DFT results

Within r2SCAN with HSE06 band edges, a substitutional O impurity at the N site in hexagonal MgCN$_2$ in P6$_3$/mmc is found to have a zero-phonon energy for hole capture at a centre of charge 0 of 3.03 eV, a lattice relaxation energy for hole capture by the 0 charge state of 2.40 eV, a mean phonon energy of the q → q + 1 hole-capture transition with q = 0 of 87 meV, a Huang–Rhys factor S (lower bound, hole capture, q = 0) of 27.6 and a classical hole capture barrier from the configuration coordinate diagram (initial charge 0) of 0.04 eV.

Within DD-PBE0, HP3-SiS$_2$ is found to have a computed band gap of 4.7 eV.

Within DFT-r2SCAN, glassy Co$_{37}$Fe$_{30}$P$_{22}$Nb$_{11}$ (remark: a learned potential made the glass) is found to have a density d of 7.68 g/cm³.

Within DFT-r2SCAN, tetragonal Th$_2$Pt$_4$BeSi$_3$ in P$\bar{4}$m2 is found to have a ρλ along the worst axis of 32.3 ×10⁻¹⁶ Ω m².